compound  symmetry  method  mean spin polarisation of the phonon-limited current [%]  highest spin polarisation of the phonon-limited conductivity along any direction [%]  magnitude of the average transport spin polarization (electron–phonon scattering only) [%]  smallest principal value of the phonon-limited resistivity tensor at 300 K [uOhm cm]
Mn6Co5Ge  Cmmm, No. 65  PBEsol  14  18  14  19.02